{"compound": "AgPb2As3", "space_group": "Cc", "method": "DFT-r2SCAN", "density of states within about 0.4 eV of the Fermi level [states/eV per atom]": 0.216}
{"compound": "C21H15NS2", "space_group": "P-1", "method": "r2SCAN+rVV10 shifted to the HSE06 gap", "refractive index at 589 nm (at 52° from b)": 1.77, "refractive index at 589 nm (at 45° from c)": 2.08, "refractive index at 589 nm (at 49° from a)": 2.61}